Compound, Symmetry, Functional, Remark, Total magnetic moment per atom [Bohr magnetons per atom]
rock salt niobium monocarbide, "Fm-3m, #225", DFT (r2SCAN), -, 0.0
CsCuF5, "Immm, #71", DFT (r2SCAN), -, 0.0
GaCrMoTe4, "R3m, #160", DFT (r2SCAN), the magnetic order is undecided, 0.4
ScAg3Hg2, "Amm2, #38", DFT (r2SCAN), -, 0.0